DFT results

- Ir2InGa2 (I4/mmm): r2SCAN reflectance at 450 nm 48 %, reflectance at 550 nm 47 %, reflectance at 633 nm 54 %, reflectance at 650 nm 56 %
- NiPdGe2 (Pmn21, No. 31): r2SCAN reflectance at 450 nm 52 %, reflectance at 550 nm 57 %, reflectance at 633 nm 56 %, reflectance at 650 nm 55 %